According to derived from displacements and Berry phases for the dielectric response (r²SCAN+U), ScFeLi2Si4O12 in C2 has a mean polar phonon frequency of 301 cm^-1.